Within HSE06, InNi8Tl7Na8F48 (P312) (remark: the magnetic order is undecided) is found to have a total magnetic moment of 0.00 μB/formula unit.
Hg4BiSe2Cl5 (P2_1/c) was studied in r2SCAN+rVV10, where its total magnetic moment equals 0.00 μB/formula unit.
Within r2SCAN+rVV10, Cs2MnFeCl6 (P-3m1) is found to have a total magnetic moment of 0.00 μB/formula unit.
Ti2Fe3Sb (P-3m1) was studied in r²SCAN, where its total magnetic moment equals 4.29 μB/formula unit.
Within r²SCAN, Cu4AlMo (C2) (remark: another spin order may be lower) is found to have a total magnetic moment of 0.88 μB/formula unit.
Within LDA, Os3Ca2Li (P6_3/mmc) is found to have a total magnetic moment of 0.00 μB/formula unit.
Within HSEsol, CuCoRu2 (P-6m2) (remark: doubtful; another spin order may be lower) is found to have a total magnetic moment of 1.72 μB/formula unit.
ZrGeO3 (P2_1/c) was studied in r²SCAN, where its total magnetic moment equals 0.00 μB/formula unit.
Within r²SCAN, ZrGe2 (Cmcm) is found to have a total magnetic moment of 0.00 μB/formula unit.
Within AM05, InV2FeN (P4/mmm) (remark: another spin order may be lower) is found to have a total magnetic moment of 1.78 μB/formula unit.
Mo2Hf2C3 (C2/m) was studied in r²SCAN, where its total magnetic moment equals 0.00 μB/formula unit.
Sn4Bi2Se7 (C2/m) was studied in r2SCAN+rVV10, where its total magnetic moment equals 0.00 μB/formula unit.
Within LDA, NiMnAl2 (P4/mmm) is found to have a total magnetic moment of 2.09 μB/formula unit.
Within r²SCAN, ScCu3Ho2O6 (P6_3/mcm) (remark: 4f moments left out) is found to have a total magnetic moment of 0.00 μB/formula unit.
Co4Ni (Immm) was studied in PBEsol+SOC, where its total magnetic moment equals 7.07 μB/formula unit.
MoAlO4 (C2/m) was studied in r2SCAN+D4, where its total magnetic moment equals 0.00 μB/formula unit.
Within r²SCAN, Hf3Se4 (P6_3/m) is found to have a total magnetic moment of 0.00 μB/formula unit.
Tc2BiKO6 (R3) was studied in r2SCAN+rVV10, where its total magnetic moment equals 0.00 μB/formula unit.
SrGeF6 (Pna21) was studied in r²SCAN, where its total magnetic moment equals 0.00 μB/formula unit.
Ni2Pt3Co3 (Fmmm) was studied in r²SCAN (remark: another spin order may be lower), where its total magnetic moment equals 9.04 μB/formula unit.
CsCu4TeSe2 (P4/mmm) was studied in r²SCAN, where its total magnetic moment equals 0.00 μB/formula unit.
Au2Gd2La (Pbam) was studied in r²SCAN, where its total magnetic moment equals 0.00 μB/formula unit.
Within revTPSS, TaGeSb (P4/nmm) is found to have a total magnetic moment of 0.00 μB/formula unit.
Within r²SCAN, ReMgC2 (P6_3/mmc) is found to have a total magnetic moment of 0.00 μB/formula unit.